r2SCAN+D4+SOC predicts that tetragonal NaCu₂PSe₄ in I4̄2m, no. 121 has a unit-cell volume of 352.2 Å³ and a number of formula units Z of 2. r²SCAN predicts that tetragonal HfPbO₄ in I4₁/a, no. 88 has a unit-cell volume (Z = 4) of 288.4 Å³. r2SCAN+rVV10 gives monoclinic CuCo₂Se₃ in P2/m, no. 10 a unit-cell volume of 1151 Å³ and a number of atoms in the cell of 72. r2SCAN+rVV10+SOC predicts that cubic Ti₂MoRu in Fm3̄m, no. 225 has a unit-cell volume (Z = 4) of 237.7 Å³. GGA-PBEsol gives monoclinic ordered Zn₀.₂₅Cd₀.₇₅S₀.₂₅Te₀.₇₅ in Cm, no. 8 a unit-cell volume of 478.2 Å³, a number of atoms in the cell of 16 and a volume per atom of 29.89 Å³. r²SCAN gives ScCoB2 in Pnma a unit-cell volume (Z = 4) of 160.3 Å³. r2SCAN+rVV10 gives trigonal GaGe₂SbTe₆ in P312, no. 149 a unit-cell volume (10 atoms) of 313.6 Å³ and a volume per atom of 31.36 Å³. GGA-PBEsol gives tetragonal PtNi₃Al₄ in P4/mmm, no. 123 a unit-cell volume of 99.07 Å³ and a number of formula units Z of 1. optPBE-vdW gives CrFePt2Pd2Cu2 in C222 (remark: not the ground state) a unit-cell volume of 226.6 Å³ and a number of formula units Z of 2. PET-OMAD-S (machine-learned potential) gives rhombohedral PbSe in R3̄m, no. 166 a unit-cell volume (hexagonal axes, 6 atoms) of 170.6 Å³. SOGGA predicts that tetragonal Ti₄CoRh in P4/mmm, no. 123 has a unit-cell volume of 85.11 Å³, a number of atoms in the cell of 6 and a volume per atom of 14.19 Å³. GGA-PBEsol gives orthorhombic NiCu₅Pd₃ in Imm2, no. 44 a unit-cell volume (Z = 2) of 223.1 Å³ and a volume per atom of 12.40 Å³. r²SCAN gives monoclinic Li₄Ca₃AlPN₆ in Cm, no. 8 a unit-cell volume of 342.6 Å³, a number of atoms in the cell of 30 and a volume per atom of 11.42 Å³. r2SCAN+rVV10 predicts that Tl3PO4 in Fm-3m has a unit-cell volume of 1144 Å³ and a number of formula units Z of 8. GGA-PBEsol gives Cd2Zn2SeTe3 in R3m a unit-cell volume (hexagonal axes) of 707.5 Å³ and a number of formula units Z of 3. r²SCAN gives tetragonal Ge₃Si in P4̄m2, no. 115 a unit-cell volume of 88.23 Å³ and a number of formula units Z of 1. r²SCAN gives SnO2 in P6222 a unit-cell volume of 205.7 Å³, a number of formula units Z of 3 and a volume per atom of 22.85 Å³. r²SCAN gives Ga2SiN3 in Imm2 a unit-cell volume (Z = 4) of 278.2 Å³. r²SCAN predicts that monoclinic NaAuCo₂O₄ in C2/m, no. 12 has a unit-cell volume of 349.6 Å³ and a number of formula units Z of 4. GGA-PBEsol gives rhombohedral PrAuO₃ in R3̄c, no. 167 a unit-cell volume (hexagonal axes, Z = 6) of 399.5 Å³. GGA-PBEsol predicts that orthorhombic ZrVSiGe in Pmm2, no. 25 has a unit-cell volume of 63.79 Å³ and a number of formula units Z of 1. r²SCAN gives trigonal C₄GeSi₇ in P3m1, no. 156 a unit-cell volume of 172.2 Å³, a number of formula units Z of 1 and a volume per atom of 14.35 Å³. rVV10 gives orthorhombic CSe₂ in Pnma, no. 62 a unit-cell volume of 338.9 Å³ and a number of atoms in the cell of 12. LDA+U gives cubic Sr₂MnTaO₆ in Fm3̄m, no. 225 a unit-cell volume of 484.3 Å³ and a number of formula units Z of 4.